Simulation summary

[r2SCAN] Y3Ru3Zn8 (Immm) (remark: metallic, and in good metals electrons carry most of the heat): bulk over shear modulus = 2.23, longitudinal sound speed = 4.65 km/s, transverse sound speed = 2.47 km/s, mean sound speed = 2.76 km/s, Debye temperature = 318 K, minimum lattice thermal conductivity = 0.80 W/(m K)
[r²SCAN+rVV10] GdScO3(001)/SnO2(100) interface: work of separation = 2.85 J/m², shortest distance across = 1.99 Å, interface dipole = -2.70 eV
[HSE06] FePtCl6 (C2/c): sizes of the largest moments within atomic spheres (Fe) = 3.61 μB
[r2SCAN] Ag2HgSiSe2S2 (C2): percent change of axes for 1 percent of volume (a) = 0.40, percent change of axes for 1 percent of volume (b) = 0.37, percent change of axes for 1 percent of volume (c) = 0.23
[r2SCAN] Ca2Sn3O8 (C2/m): energy above hull = 17 meV/atom, cohesive energy = 5.16 eV/atom, density = 5.20 g/cm³, formation energy with spin-orbit coupling = -2.332 eV/atom
[r2SCAN] Mg5Pt2Ga5 (C2/m): permittivity at 633 nm (ε1) = -14, permittivity at 633 nm (ε2) = 22
[r2SCAN] In3AlSb4 (P2/m): density of states within about 0.2 eV of the Fermi level = 0.602 states/eV per atom
[r²SCAN+rVV10] AgGa2As (P1): density = 6.70 g/cm³, energy above competing phases = 36 meV/atom, cohesive energy = 3.27 eV/atom, states at Fermi level = 0.15 per eV per atom
[r2SCAN] Bi2Te2Se (P21/m), (010) slab, 8.7 Å thin film: surface electron affinity = 4.69 eV
[r2SCAN] La4IrZn (F-43m): electrons outside the atoms per formula unit = 0.04
[r2SCAN] Gd2B3C2 (Cmmm): bulk modulus = 149 GPa
[r²SCAN+rVV10] YBiSe3 (R3m): isochoric specific heat at 298 K = 0.225 J/(g K)
[r2SCAN] CuInSn4 (C2/c): states at the Fermi level = 0.41 per eV per atom
[r2SCAN] Zn3MnSe4 (I-42m): rms displacement at 298 K (Zn, c) = 0.115 Å, rms displacement at 298 K (Zn, perpendicular to c) = 0.116 Å, rms displacement at 298 K (Mn, c) = 0.116 Å, rms displacement at 298 K (Mn, perpendicular to c) = 0.115 Å, rms displacement at 298 K (Se, c) = 0.100 Å, rms displacement at 298 K (Se, perpendicular to c) = 0.101 Å
[r2SCAN] KCuPuS3 (Cmcm): volume = 23.8 Å³ per atom
[HSE06] beta-Si3N4 (P63/m), P on Si's site next to P on Si's site: net spin moment (charge +2) = 0 μB, net spin moment (charge 0) = 0 μB, net spin moment (charge -2) = 0 μB
[r²SCAN shifted to the HSE06 gap] K2TlRh3F12 (R-3m): onset of direct absorption at 1 per μm = 2.97 eV, computed onset above band gap = 0.15 eV, onset of direct absorption at 10 per μm = 3.70 eV, direct absorption at 589 nm = 0.00 per μm, efficiency of an ideal solar cell 0.5 μm thick by direct absorption = 4.7 %
[r²SCAN+D3(BJ)] C2H8IN (C2/m), at 3 GPa: lattice constant a = 9.790 Å, lattice constant b = 9.310 Å, lattice constant c = 5.181 Å, density = 2.543 g/cm³, mean distance to the nearest neighbour = 1.184 Å, shortest distance from H to its first shell of neighbours = 1.039 Å
[r2SCAN] Ca2Zn3InGa4 (P-4m2): states at the Fermi level per eV per atom of its element (Ca 3d) = 0.27, states at the Fermi level per eV per atom of its element (Zn 3d) = 0.012, states at the Fermi level per eV per atom of its element (In 5s) = 0.012, states at the Fermi level per eV per atom of its element (In 5p) = 0.15, states at the Fermi level per eV per atom of its element (Ga 4s) = 0.032, states at the Fermi level per eV per atom of its element (Ga 4p) = 0.39
[r2SCAN] LiBaEuO3 (Cmcm): energy above hull = 0.0 meV/atom, cohesive energy = 5.13 eV/atom, density = 6.26 g/cm³
[r2SCAN] HfMoIr6 (P4/mmm): reflectance (450 nm) = 62 %, reflectance (550 nm) = 65 %, reflectance (633 nm) = 63 %, reflectance (650 nm) = 63 %
[SevenNet-0+D3(BJ) (machine-learned potential)] RhSeI (P21/m) (remark: doubtful: it relaxed to a cell whose proportions differ from the given one's by over 8%): formation energy = -0.51 eV per atom
[r²SCAN+rVV10] (NH4)2ZnF4 (P21/c): energy above hull = 0.0 meV/atom, cohesive energy = 3.54 eV/atom, density = 2.60 g/cm³
[r2SCAN] La5Cu5O13 (P4/m), (100) slab, top layer a half layer of La, then CuO: tensile surface stress averaged over directions = 1.8 N/m
[LDA] Te2Se (P63mc), at 6 GPa: lowest optical phonon at the zone centre (negative if imaginary) = 40.71 cm⁻¹
[r²SCAN+U+rVV10] K2Tl2MnCl6 (C2/m): formation energy = -1.65 eV per atom
[r²SCAN+D3(BJ)-ATM] SiC (P3m1), (11-20) biaxial strain, ε∥ = +3%, ε⊥ = 0: energy relative to the unstrained cell = 33.26 meV/atom, mean in-plane stress, positive in tension = 16.30 GPa
[r²SCAN with spin–orbit coupling] monoclinic InSe (C2/m), p-type conduction: highest power factor over relaxation time (with a coefficient of at least 100 microvolt per K, 300 K) = 6.9 ×10¹⁰ W/(m K² s), highest power factor over relaxation time (with a coefficient of at least 100 microvolt per K, 600 K) = 26 ×10¹⁰ W/(m K² s)
[TM] Co4Pt3Pd (P4/mmm): density of states within about 0.4 eV of the Fermi level = 0.987 states/eV per atom, spin polarisation near the Fermi level = -60.94 %, largest spin moment on one atom = 1.977 μB
[r²SCAN+rVV10 with HSE06 band edges] R-3c Al2O3(0001) on R-3 Y6WO12(10-11): valence offset (film less substrate) = -1.41 eV, conduction offset (film less substrate) = 2.37 eV
[r2SCAN] Al3Ni2 (Immm), -2% biaxial strain in the (100) plane: computed band gap = 0.00 eV
[r²SCAN with spin–orbit coupling] SrGaSn (P63/mmc), CB electrons (remark: The undoped crystal's own electrons and holes change the coefficient by 10 μV/K or more up to 10²¹ per cm³ at 300 K, up to 10²¹ at 600 K and up to 10²¹ at 900 K, and the second set's often at heavier doping and lower temperature too. Those values hang on the overlap, and on giving electrons and holes the same relaxation time. r2SCAN can close a real gap. HSE06 gives these bands no gap): highest power factor over relaxation time (300 K) = 3.0 ×10¹⁰ W/(m K² s), highest power factor over relaxation time (600 K) = 11 ×10¹⁰ W/(m K² s), highest power factor over relaxation time (900 K) = 19 ×10¹⁰ W/(m K² s)